First-principles data

Q: What does r2SCAN+rVV10 shifted to the HSE06 gap give for RbKCeBr6 [P-31c]?
A: The calculated optical absorption onset relative to Eg is 0.19 eV, the direct absorption onset at α = 10 μm⁻¹ is 2.86 eV, the α_dir(589 nm) is 0.00 per μm and the photovoltaic efficiency limit of a 0.5 μm film from direct optical transitions is 6.6 %.

Task: estimate the r2SCAN shifted to the HSE06 gap result for NaBi2OsO6 [R3].
Answer: calculated optical absorption onset relative to Eg 0.16 eV, direct absorption onset at α = 10 μm⁻¹ 2.34 eV, α_dir(589 nm) 0.00 per μm and photovoltaic efficiency limit of a 0.5 μm film from direct optical transitions 16.0 %

Task: estimate the r2SCAN+U shifted to the HSE06 gap result for CsInUBr6 [P-31c].
Answer: calculated optical absorption onset relative to Eg 0.03 eV, direct absorption onset at α = 10 μm⁻¹ 4.01 eV, α_dir(589 nm) 0.00 per μm and photovoltaic efficiency limit of a 0.5 μm film from direct optical transitions 7.1 %

Task: estimate the r2SCAN+rVV10 shifted to the HSE06 gap result for SrSn2Te3 [P-3m1].
Answer: calculated optical absorption onset relative to Eg 0.29 eV, direct absorption onset at α = 10 μm⁻¹ 1.73 eV, α_dir(589 nm) 29 per μm and photovoltaic efficiency limit of a 0.5 μm film from direct optical transitions 25.3 %

Q: What does r2SCAN+rVV10 shifted to the HSE06 gap give for K3Y3MnS8 [R-3m]?
A: The calculated optical absorption onset relative to Eg is 0.31 eV, the direct absorption onset at α = 10 μm⁻¹ is 1.78 eV, the α_dir(589 nm) is 12 per μm and the photovoltaic efficiency limit of a 0.5 μm film from direct optical transitions is 25.2 %.

Task: estimate the r2SCAN shifted to the HSE06 gap result for SrCrIrO6 [P312].
Answer: calculated optical absorption onset relative to Eg 0.04 eV, direct absorption onset at α = 10 μm⁻¹ 1.74 eV and photovoltaic efficiency limit of a 0.5 μm film from direct optical transitions 27.6 %

Task: estimate the r2SCAN+rVV10 shifted to the HSE06 gap result for niobium(V) bromide (NbBr5) [P-1].
Answer: calculated optical absorption onset relative to Eg 0.13 eV, direct absorption onset at α = 10 μm⁻¹ 2.66 eV, α_dir(589 nm) 0.00 per μm and photovoltaic efficiency limit of a 0.5 μm film from direct optical transitions 11.2 %

Task: estimate the r2SCAN shifted to the HSE06 gap result for TlAgZnF6 [P-31c].
Answer: calculated optical absorption onset relative to Eg 0.33 eV, direct absorption onset at α = 10 μm⁻¹ 3.52 eV, α_dir(589 nm) 0.00 per μm and photovoltaic efficiency limit of a 0.5 μm film from direct optical transitions 9.3 %

Task: estimate the r2SCAN+rVV10 shifted to the HSE06 gap result for Rb2CoVS4 [Fddd].
Answer: calculated optical absorption onset relative to Eg 0.02 eV, direct absorption onset at α = 10 μm⁻¹ 1.92 eV, α_dir(589 nm) 12 per μm and photovoltaic efficiency limit of a 0.5 μm film from direct optical transitions 27.1 %

Q: What does r2SCAN+U+rVV10 shifted to the HSE06 gap give for Mn2PdCl8 [C2/m]?
A: The calculated optical absorption onset relative to Eg is 0.03 eV, the direct absorption onset at α = 10 μm⁻¹ is 2.00 eV and the photovoltaic efficiency limit of a 0.5 μm film from direct optical transitions is 22.8 %.

Task: estimate the r2SCAN+rVV10 shifted to the HSE06 gap result for Na3PrAc2Te6 [C2/m] (remark: 4f levels left out).
Answer: calculated optical absorption onset relative to Eg 0.68 eV, direct absorption onset at α = 10 μm⁻¹ 2.83 eV, α_dir(589 nm) 0.00 per μm and photovoltaic efficiency limit of a 0.5 μm film from direct optical transitions 8.1 %

Q: What does r2SCAN+rVV10 shifted to the HSE06 gap give for CaYAuTe3 [Pnma]?
A: The calculated optical absorption onset relative to Eg is 0.08 eV, the direct absorption onset at α = 10 μm⁻¹ is 2.33 eV, the α_dir(589 nm) is 6.4 per μm and the photovoltaic efficiency limit of a 0.5 μm film from direct optical transitions is 26.1 %.

Q: What does r2SCAN shifted to the HSE06 gap give for CaBi2GaO6 [R3]?
A: The calculated optical absorption onset relative to Eg is 0.41 eV, the direct absorption onset at α = 10 μm⁻¹ is 1.70 eV, the α_dir(589 nm) is 0.090 per μm and the photovoltaic efficiency limit of a 0.5 μm film from direct optical transitions is 14.9 %.

Q: What does r2SCAN+U shifted to the HSE06 gap give for MnMoF6 [P-1]?
A: The calculated optical absorption onset relative to Eg is 0.08 eV, the direct absorption onset at α = 10 μm⁻¹ is 4.00 eV, the α_dir(589 nm) is 0.00 per μm and the photovoltaic efficiency limit of a 0.5 μm film from direct optical transitions is 11.8 %.

Task: estimate the r2SCAN+U shifted to the HSE06 gap result for La2MgCrO6 [C2/m].
Answer: calculated optical absorption onset relative to Eg 0.27 eV, direct absorption onset at α = 10 μm⁻¹ 3.65 eV, α_dir(589 nm) 0.00 per μm and photovoltaic efficiency limit of a 0.5 μm film from direct optical transitions 8.1 %

Task: estimate the r2SCAN+U+rVV10 shifted to the HSE06 gap result for KMn2PdBr8 [P-1].
Answer: calculated optical absorption onset relative to Eg 0.07 eV, direct absorption onset at α = 10 μm⁻¹ 1.78 eV, α_dir(589 nm) 25 per μm and photovoltaic efficiency limit of a 0.5 μm film from direct optical transitions 31.0 %

Q: What does r2SCAN+rVV10 shifted to the HSE06 gap give for Tl2DyHoSe4 [P2/m] (remark: 4f levels left out)?
A: The calculated optical absorption onset relative to Eg is 1.24 eV, the direct absorption onset at α = 10 μm⁻¹ is 3.45 eV, the α_dir(589 nm) is 0.00 per μm and the photovoltaic efficiency limit of a 0.5 μm film from direct optical transitions is 3.2 %.

Q: What does r2SCAN+rVV10 shifted to the HSE06 gap give for Ba4SbSe2Br [I4/mmm]?
A: The calculated optical absorption onset relative to Eg is 0.10 eV, the direct absorption onset at α = 10 μm⁻¹ is 2.44 eV, the α_dir(589 nm) is 8.4 per μm and the photovoltaic efficiency limit of a 0.5 μm film from direct optical transitions is 29.6 %.

Task: estimate the r2SCAN+rVV10 shifted to the HSE06 gap result for C10H10HgI2N4 [P-1].
Answer: calculated optical absorption onset relative to Eg 0.07 eV, direct absorption onset at α = 10 μm⁻¹ 2.60 eV, α_dir(589 nm) 0.00 per μm and photovoltaic efficiency limit of a 0.5 μm film from direct optical transitions 13.6 %

Q: What does r2SCAN+rVV10 shifted to the HSE06 gap give for RbCaRuCl6 [P312]?
A: The calculated optical absorption onset relative to Eg is 0.05 eV, the direct absorption onset at α = 10 μm⁻¹ is 4.25 eV, the α_dir(589 nm) is 0.00 per μm and the photovoltaic efficiency limit of a 0.5 μm film from direct optical transitions is 6.0 %.

Q: What does r2SCAN+rVV10 shifted to the HSE06 gap give for Sr4N2Cl5 [Immm]?
A: The calculated optical absorption onset relative to Eg is 0.76 eV, the direct absorption onset at α = 10 μm⁻¹ is 2.31 eV, the α_dir(589 nm) is 0.033 per μm and the photovoltaic efficiency limit of a 0.5 μm film from direct optical transitions is 6.5 %.

Task: estimate the r2SCAN shifted to the HSE06 gap + SOC result for Th2NpN5 [C2/c].
Answer: calculated optical absorption onset relative to Eg 0.00 eV, direct absorption onset at α = 10 μm⁻¹ 2.45 eV, α_dir(589 nm) 9.2 per μm and photovoltaic efficiency limit of a 0.5 μm film from direct optical transitions 28.4 %

Task: estimate the r2SCAN shifted to the HSE06 gap result for EuHfO3 [Imma].
Answer: calculated optical absorption onset relative to Eg 0.04 eV, direct absorption onset at α = 10 μm⁻¹ 3.14 eV, α_dir(589 nm) 0.00 per μm and photovoltaic efficiency limit of a 0.5 μm film from direct optical transitions 17.4 %

Q: What does r2SCAN+U shifted to the HSE06 gap give for MnV5O12 [C2]?
A: The calculated optical absorption onset relative to Eg is 0.12 eV, the direct absorption onset at α = 10 μm⁻¹ is 1.17 eV, the α_dir(589 nm) is 16 per μm and the photovoltaic efficiency limit of a 0.5 μm film from direct optical transitions is 27.0 %.

Q: What does r2SCAN+rVV10 shifted to the HSE06 gap give for BaSrGeSe4 [P21/m]?
A: The calculated optical absorption onset relative to Eg is 0.07 eV, the direct absorption onset at α = 10 μm⁻¹ is 3.43 eV, the α_dir(589 nm) is 0.00 per μm and the photovoltaic efficiency limit of a 0.5 μm film from direct optical transitions is 11.1 %.

Q: What does r2SCAN shifted to the HSE06 gap give for Au3SnP7 [P21/m]?
A: The calculated optical absorption onset relative to Eg is 0.59 eV, the direct absorption onset at α = 10 μm⁻¹ is 1.65 eV, the α_dir(589 nm) is 39 per μm and the photovoltaic efficiency limit of a 0.5 μm film from direct optical transitions is 9.1 %.

Task: estimate the r2SCAN+rVV10 shifted to the HSE06 gap result for Rb4As3 [Cmcm].
Answer: calculated optical absorption onset relative to Eg 0.15 eV, direct absorption onset at α = 10 μm⁻¹ 0.91 eV, α_dir(589 nm) 3.2 per μm and photovoltaic efficiency limit of a 0.5 μm film from direct optical transitions 20.7 %

Task: estimate the r2SCAN+rVV10 shifted to the HSE06 gap result for Ba3Bi2Te2S4 [R-3m].
Answer: calculated optical absorption onset relative to Eg 0.38 eV, direct absorption onset at α = 10 μm⁻¹ 2.13 eV, α_dir(589 nm) 7.0 per μm and photovoltaic efficiency limit of a 0.5 μm film from direct optical transitions 23.5 %

Task: estimate the r2SCAN shifted to the HSE06 gap result for LTON (LaTiO2N) [P21].
Answer: calculated optical absorption onset relative to Eg 0.49 eV, direct absorption onset at α = 10 μm⁻¹ 3.08 eV, α_dir(589 nm) 0.00 per μm and photovoltaic efficiency limit of a 0.5 μm film from direct optical transitions 5.0 %

Task: estimate the r2SCAN+rVV10 shifted to the HSE06 gap result for Sr5Sb4 [Cmce].
Answer: calculated optical absorption onset relative to Eg 0.43 eV, direct absorption onset at α = 10 μm⁻¹ 2.32 eV, α_dir(589 nm) 5.4 per μm and photovoltaic efficiency limit of a 0.5 μm film from direct optical transitions 12.8 %

Q: What does r2SCAN shifted to the HSE06 gap + SOC give for Rb2TlBi [P21/m]?
A: The calculated optical absorption onset relative to Eg is 0.01 eV, the direct absorption onset at α = 10 μm⁻¹ is 1.11 eV, the α_dir(589 nm) is 31 per μm and the photovoltaic efficiency limit of a 0.5 μm film from direct optical transitions is 5.2 %.

Q: What does r2SCAN+rVV10 shifted to the HSE06 gap give for Pb3SnTe4 [P4/mmm]?
A: The calculated optical absorption onset relative to Eg is 0.28 eV, the direct absorption onset at α = 10 μm⁻¹ is 1.31 eV, the α_dir(589 nm) is 89 per μm and the photovoltaic efficiency limit of a 0.5 μm film from direct optical transitions is 18.3 %.